Simulation summary

According to vdW-DF-cx, CrS [P63/mmc] (remark: not the ground state; doubtful) has a density of electronic states g(E) within roughly 0.2 eV on either side of the Fermi level of 0.703 states/eV per atom.
At the GGA-PBEsol level, the (10-10) surface of MgPtSn [P-62m] (17.2 Å film) (remark: doubtful) shows a density of electronic states g(E) within roughly 0.2 eV on either side of the Fermi level of 0.341 states/eV per atom.
At the r²SCAN level, NaCl-type gallium monotelluride (-3% strain applied along the [111] axis) shows a density of electronic states g(E) within roughly 0.2 eV on either side of the Fermi level of 0.392 states/eV per atom, a mean Fermi speed of 11.35 10⁵ m/s, a strain energy Es of 3.878 meV atom⁻¹ and a uniaxial tensile stress (negative in compression) of -1.853 GPa.
According to r²SCAN, NiPd5Si3 [No. 119] (ε = -1.5% along [100], all other strain components zero) has a density of electronic states g(E) within roughly 0.2 eV on either side of the Fermi level of 0.469 states/eV per atom, a strain energy Es of 2.818 meV atom⁻¹ and a uniaxial tensile stress (negative in compression) of -3.921 GPa.
According to OFR2, SrAlF6 [No. 225] (+3.6% isotropic strain within the (001) plane) has a density of electronic states g(E) within roughly 0.2 eV on either side of the Fermi level of 1.735 states/eV per atom, a strain energy Es of 17.71 meV atom⁻¹ and a mean in-plane stress σ∥ (positive = tensile) of 4.004 GPa.
According to r²SCAN, a (100) film of Ta4W (about 7 Å thick ({210} on the underlying cubic axes), with Mo for the outermost Ta) has a density of electronic states g(E) within roughly 0.2 eV on either side of the Fermi level of 0.863 states/eV per atom.
At the TPSS level, zinc dioxide (ZnO2) [No. 141] shows a density of electronic states g(E) within roughly 0.2 eV on either side of the Fermi level of 0.844 states/eV per atom.
At the BLYP level, AgCu4NiSn2 [No. 6] (+2% isotropic strain within the (010) plane) shows a density of electronic states g(E) within roughly 0.2 eV on either side of the Fermi level of 0.384 states/eV per atom.
According to PBEsol+SOC, PrCoSi [No. 129] has a density of electronic states g(E) within roughly 0.2 eV on either side of the Fermi level of 2.263 states/eV per atom, a largest single-site spin moment (m_max) of 1.880 μ_B and a maximum absolute m_orb over all atomic sites of 1.363 μ_B.
According to HSE, the (110) surface of Ti4Pt5Zn [No. 123] (7.9 Å thick film) has a density of electronic states g(E) within roughly 0.2 eV on either side of the Fermi level of 0.580 states/eV per atom.
At the OFR2 level, Ag8Sn [No. 139] (remark: doubtful) shows a density of electronic states g(E) within roughly 0.2 eV on either side of the Fermi level of 0.234 states/eV per atom.
According to SCAN, Ba2Al2P2O [No. 139] has a density of electronic states g(E) within roughly 0.2 eV on either side of the Fermi level of 0.341 states/eV per atom.
At the GGA-PBEsol level, TiCoCu [No. 107] ((001) plane strained biaxially by +2.4%, remaining dimensions unchanged) shows a density of electronic states g(E) within roughly 0.2 eV on either side of the Fermi level of 0.817 states/eV per atom, a mean Fermi speed of 2.036 10⁵ m/s, a spin polarization near EF of -19.67 %, a largest single-site spin moment (m_max) of 0.547 μ_B and a mean in-plane stress σ∥ (positive = tensile) of 8.380 GPa.
According to r2SCAN+D3(BJ), WTi2S2Te4 [P3m1] has a density of electronic states g(E) within roughly 0.2 eV on either side of the Fermi level of 0.438 states/eV per atom.
At the MS-PBEl level, CuAl7 [No. 69] (in the unit cell of AgAl7) shows a density of electronic states g(E) within roughly 0.2 eV on either side of the Fermi level of 0.352 states/eV per atom.
According to BEEF-vdW, Ta6Nb [No. 148] has a density of electronic states g(E) within roughly 0.2 eV on either side of the Fermi level of 1.445 states/eV per atom.
According to r2SCAN+SOC, ordered Ga0.75Al0.25As0.25Sb0.75 [No. 156] has a density of electronic states g(E) within roughly 0.2 eV on either side of the Fermi level of 0.023 states/eV per atom.
According to SCAN, TaNi [No. 129] (in the unit cell of TaPd) has a density of electronic states g(E) within roughly 0.2 eV on either side of the Fermi level of 0.558 states/eV per atom and a mean Fermi speed of 4.301 10⁵ m/s.
According to GGA-PBEsol, Ca6NiAs2 [No. 189] has a density of electronic states g(E) within roughly 0.2 eV on either side of the Fermi level of 0.609 states/eV per atom, a modulus of rigidity (Hill average) of 22.13 GPa, a Young's modulus (Voigt–Reuss–Hill average) of 56.41 GPa, an elastic stiffness constant C11 of 72.70 GPa, an elastic stiffness constant C12 of 30.92 GPa and an elastic stiffness constant C13 of 25.21 GPa.
At the v2-sregTM level, Pt3Ag7 [C2/m] (+1.5% biaxial strain in the (001) plane) shows a density of electronic states g(E) within roughly 0.2 eV on either side of the Fermi level of 0.334 states/eV per atom.
At the v2-sregTM level, Na2Sc2As2O [No. 139] (+3.6% strain applied along the [001] axis) shows a density of electronic states g(E) within roughly 0.2 eV on either side of the Fermi level of 0.079 states/eV per atom.
At the vdW-DF-cx level, FeGa [No. 191] shows a density of electronic states g(E) within roughly 0.2 eV on either side of the Fermi level of 0.544 states/eV per atom, a spin polarization near EF of -17.51 % and a largest single-site spin moment (m_max) of 1.810 μ_B.
At the HSE level, Ta4CoRh [No. 216] (remark: not the ground state; doubtful) shows a density of electronic states g(E) within roughly 0.2 eV on either side of the Fermi level of 0.371 states/eV per atom, a modulus of rigidity (Hill average) of 72.76 GPa, a Young's modulus (Voigt–Reuss–Hill average) of 192.4 GPa, an elastic stiffness constant C11 of 241.2 GPa, an elastic stiffness constant C12 of 149.5 GPa and an elastic stiffness constant C44 of 99.16 GPa.
According to HSEsol, Eu2PtCuAl4 [No. 38] has a density of electronic states g(E) within roughly 0.2 eV on either side of the Fermi level of 0.395 states/eV per atom, a spin polarization near EF of 0.66 % and a largest single-site spin moment (m_max) of 6.967 μ_B.
According to vdW-DF3-opt1, Y3CuAg2Al3 [No. 189] has a density of electronic states g(E) within roughly 0.2 eV on either side of the Fermi level of 0.540 states/eV per atom.
At the LDA level, the (001) surface of neptunium monoselenide (NpSe) [No. 225] (11.4 Å thick film) shows a density of electronic states g(E) within roughly 0.2 eV on either side of the Fermi level of 4.188 states/eV per atom, a spin polarization near EF of 84.52 % and a largest single-site spin moment (m_max) of 3.988 μ_B.
According to WC, AgCu5 [No. 189] (in the unit cell of AgZn5) has a density of electronic states g(E) within roughly 0.2 eV on either side of the Fermi level of 0.332 states/eV per atom.
According to r²SCAN, fcc gold (-0.75% isotropic strain within the (111) plane) has a density of electronic states g(E) within roughly 0.2 eV on either side of the Fermi level of 0.271 states/eV per atom, a mean Fermi speed of 14.22 10⁵ m/s and a mean in-plane stress σ∥ (positive = tensile) of -0.536 GPa.
At the r²SCAN level, Hf5Pb [Cmmm] shows a density of electronic states g(E) within roughly 0.2 eV on either side of the Fermi level of 0.763 states/eV per atom.
According to HSE, Co3PtNi2 [C2/m] has a density of electronic states g(E) within roughly 0.2 eV on either side of the Fermi level of 0.297 states/eV per atom, a spin polarization near EF of -27.66 % and a largest single-site spin moment (m_max) of 2.200 μ_B.
At the MN15-L level, Sc3RuGaAl2Ge2 [No. 38] shows a density of electronic states g(E) within roughly 0.2 eV on either side of the Fermi level of 0.235 states/eV per atom.
According to r²SCAN, YAs2P [No. 6] has a density of electronic states g(E) within roughly 0.2 eV on either side of the Fermi level of 0.040 states/eV per atom.